First-principles data

DFT-r2SCAN predicts that Ti6Ni7Al16 (Fm-3m, cubic) has a mean phonon frequency (Ti) of 202 cm-1, a mean phonon frequency (Ni) of 198 cm-1 and a mean phonon frequency (Al) of 308 cm-1. r2SCAN+rVV10 shifted to the HSE06 gap gives CsRbSb2Se4 (C2, monoclinic) a theoretical onset above band gap of 0.10 eV, an onset of direct absorption at 10 per μm of 2.71 eV, a direct absorption at 589 nm of 0.00 per μm and an efficiency of an ideal solar cell 0.5 μm thick by direct absorption of 16.2 %. r2SCAN with HSE06 band edges gives the V_N defect in Hf2N2S (P-3m1, trigonal) (remark: further charges may be stable) a transition level above valence band (+3/+2) of 0.35 eV, a transition level below conduction band (+3/+2) of 1.41 eV, a transition level above valence band (+2/+1) of 0.56 eV, a transition level below conduction band (+2/+1) of 1.20 eV, a transition level above valence band (+1/0) of 1.75 eV and a transition level below conduction band (+1/0) of 0.01 eV. r2SCAN with HSE06 band edges predicts that the Vac_Cu defect in CuMgVO4 (Cmcm, orthorhombic) (in the growth that favours it most) (remark: further charges may be stable) has a formation energy with Fermi level at valence band top (charge 0) of 0.65 eV and a formation energy with Fermi level at valence band top (charge -1) of 1.19 eV. DFT-PBEsol gives Na2Ga2O2SSe (Pm, monoclinic) an electron effective mass of 0.25 m_e. DFT-r2SCAN predicts that Zr2Rh5Si (Pbam) has a mean Bader basin volume (Zr) of 11.7 Å³, a mean Bader basin volume (Rh) of 16.9 Å³ and a mean Bader basin volume (Si) of 12.1 Å³. DFT-HSE06 gives Hf on Ge's site next to N on O's site in alpha-quartz GeO2 (P3121) (remark: shallow levels aren't counted) a lowest stable charge of -1 e. DFT-r2SCAN predicts that a neutral Ca vacancy in Ca4Al6O12Te (I-43m) (Ca-rich) has a unrelaxed formation energy of 9.72 eV and a change of net moment of 0.0 μB. r2SCAN shifted to the HSE06 gap gives AgBO2 (C2/m) a refractive index at long wavelengths of 1.84, an electronic permittivity of 3.40, a refractive index at 589 nm of 1.88, a birefringence at long wavelengths of 0.036, a birefringence at 589 nm of 0.037 and a Abbe number of 30. Measurements on Te (P3121) find a thermal conductivity of 2.1 W/(m K) (single crystal, in the basal plane, 273.2 K). Measurements on Te (rhombohedral, P3121) find a thermal conductivity of 0.0338 W/(cm K) (along c, 300 K). r2SCAN+rVV10 predicts that Te (R-3, rhombohedral) (at 300 K) has a lattice thermal conductivity (a) of 1.5 W/(m K), a lattice thermal conductivity (b) of 1.5 W/(m K) and a lattice thermal conductivity (c) of 0.64 W/(m K). r2SCAN + spin-orbit coupling predicts that CaCd2Sb2 (P-3m1, trigonal) (remark: The undoped crystal's own electrons and holes change the coefficient by 10 μV/K or more up to 10¹⁸ per cm³ at 600 K and up to 10¹⁹ at 900 K, and the second set's often at heavier doping and lower temperature too. Those values, of which some even have their sign reversed, hang on the gap, and on giving electrons and holes the same relaxation time. r2SCAN usually makes a gap too narrow. HSE06 gives these bands a gap of 0.56 eV) has a undoped Seebeck coefficient (a, 300 K) of -204 μV/K, a undoped Seebeck coefficient (a, 600 K) of -233 μV/K, a undoped Seebeck coefficient (a, 900 K) of -206 μV/K, a undoped Seebeck coefficient (c, 300 K) of 309 μV/K, a undoped Seebeck coefficient (c, 600 K) of 286 μV/K and a undoped Seebeck coefficient (c, 900 K) of 228 μV/K. DFT-r2SCAN gives Ba2Sb2O5 (Pnma, orthorhombic) a formation energy of -2.28 eV/atom.